{"formula": "YTi2Al20", "sg": "Fd-3m", "xc": "r²SCAN", "Y 4d orbital occupancy per atom": 2.4, "normalized first moment of the occupied Y 4d projected density of states about E_F [eV]": -3.06, "Ti 3d orbital occupancy per atom": 3.4, "normalized first moment of the occupied Ti 3d projected density of states about E_F [eV]": -2.05, "Al 3p orbital occupancy per atom": 2.1, "normalized first moment of the occupied Al 3p projected density of states about E_F [eV]": -4.12}